DFT results

DD-r2SCANH run on ZrTiGe2O8 (I-4), +2.4% biaxial strain in the (001) plane finished: calculated Eg^dir = 4.535 eV